1. Nb4Ga3Al (Pmmm, No. 47): GGA-PBEsol unit cell volume 128.8 Å³, number of atoms in the cell 8, volume per atom 16.10 Å³
2. LiFe2Br6 (C2/c, No. 15): r²SCAN+U+rVV10 unit cell volume (Z = 4) 1084 Å³, volume per atom 30.12 Å³
3. Hg2TeSe (P-4m2, No. 115): GGA-PBEsol unit cell volume 127.1 Å³, number of formula units Z 1, volume per atom 31.76 Å³
4. Ca2NiIrO6 (P21/c): r²SCAN unit cell volume (20 atoms) 224.6 Å³
5. SrCaRu2O6 (I-42m, No. 121): r²SCAN unit cell volume 236.8 Å³, number of formula units Z 2
6. TaW5Nb2 (I4/mmm, No. 139): DFT-LDA unit cell volume (16 atoms) 256.7 Å³
7. Ga2SeS (P-6m2, No. 187): PBE+D3(BJ) unit cell volume 182.8 Å³, number of atoms in the cell 8
8. MnPb8O (Cm, No. 8): r²SCAN unit cell volume 1093 Å³, number of atoms in the cell 40
9. TiGe3Te8 (P2): GGA-PBEsol unit cell volume 339.5 Å³, number of formula units Z 1
10. In2Ga2P3As (Pm, No. 6): r²SCAN+rVV10 unit cell volume 186.9 Å³, number of formula units Z 1, volume per atom 23.36 Å³
11. γ-InSe (R3m): vdW-DF-cx unit cell volume (hexagonal axes) 357.3 Å³, number of formula units Z 6
12. AlAsO4 (P3121): r²SCAN unit cell volume 247.2 Å³, number of atoms in the cell 18
13. Li8Rh4AlGa3 (P-43m, No. 215): SCAN+rVV10 (remark: doubtful: the cell isn't fully relaxed) unit cell volume 204.9 Å³, number of formula units Z 1
14. Al4GeO8 (C2/m, No. 12): r²SCAN unit cell volume (26 atoms) 256.9 Å³
15. LiIrSe2 (P-3m1, No. 164): GGA-PBEsol unit cell volume (4 atoms) 70.61 Å³
16. L21 Cu2NiSn: optB86b-vdW unit cell volume (Z = 4) 219.0 Å³
17. HfSi2N4 (Cc, No. 9): SevenNet-0+D3(BJ) (machine-learned potential) unit cell volume 300.0 Å³, number of atoms in the cell 28, volume per atom 10.71 Å³
18. CuAl2 (P-3m1): RPBE unit cell volume 44.67 Å³, number of formula units Z 1
19. ZrTi3V6Ir2 (R3m): PET-MAD-S 1.6 (machine-learned potential) unit cell volume (hexagonal axes) 557.9 Å³, number of formula units Z 3
20. LaMoO4 (P21/c, No. 14): HSE unit cell volume (24 atoms) 319.0 Å³
21. SnCl2 (P-3m1): vdW-DF-cx unit cell volume 85.70 Å³, number of atoms in the cell 3, volume per atom 28.57 Å³
22. MgSn3O4 (I4mm, No. 107): rev-vdW-DF2 unit cell volume (Z = 2) 280.5 Å³
23. Rh5Ga2As (Pbam, No. 55): r²SCAN unit cell volume (16 atoms) 223.0 Å³
24. Ti2MoCu (Fm-3m): DFT-LDA unit cell volume (Z = 4) 225.7 Å³
25. TiPd8 (I4/mmm, No. 139): GGA-PBEsol unit cell volume (Z = 2) 260.5 Å³
26. LuZrTaO6 (P42nm, No. 102): r²SCAN+rVV10 unit cell volume 228.3 Å³, number of atoms in the cell 18, volume per atom 12.68 Å³
27. Nb2TiVO8 (Cm, No. 8): r²SCAN unit cell volume (24 atoms) 305.8 Å³
28. Ba2SnPbO6 (Fm-3m, No. 225): GGA-PBEsol unit cell volume (Z = 4) 592.8 Å³
29. FeCo2B4 (Immm, No. 71): GGA-PBEsol unit cell volume 104.1 Å³, number of atoms in the cell 14
30. CaMgSeS (Amm2, No. 38): TM unit cell volume (16 atoms) 376.4 Å³
31. Zr2Nb2CN3 (P4mm): r²SCAN unit cell volume (Z = 1) 92.48 Å³
32. La2LuAlO6 (R-3, No. 148): GGA-PBEsol unit cell volume (hexagonal axes, 30 atoms) 377.1 Å³